DFT results

SrCaIBr3 (P21/c) by HSE → calculated band gap 5.06 eV
W3MoSe8 (P-6m2), +0.5% biaxial strain in the (0001) plane by GFN1-xTB (tight binding) → hole mass (harmonic mean over directions) 0.766 m_e, energy relative to the unstrained cell 0.591 meV/atom, mean in-plane stress, positive in tension 0.946 GPa